DFT results

We ran HSE06 on LaAuGe (P-6m2) and found that its cell volume V (3 atoms) is 72.41 Å³.

We ran PBE on NaZnAs (P4/nmm) and found that its cell volume V is 125.4 Å³ and its number of atoms in the cell is 6.